Computed values

Calculations on zinc-blende NbN [F-43m] with PBEsol yield a conventional cell volume (Z = 4) of 105.9 Å³. With HSE06, we obtain for GaLiO13Sn2Ta2Zr [P21] a conventional cell volume of 453.6 Å³ and a number of formula units Z of 2. With SevenNet-l3i5 (machine-learned potential), we obtain for BiCs2I6Tl [Fm-3m] a conventional cell volume of 2108 Å³ and a number of formula units Z of 4. Calculations on Mg3OsO6 [R-3] with r2SCAN yield a conventional cell volume (hexagonal axes, 60 atoms) of 648.0 Å³ and a volume per atom of 10.80 Å³.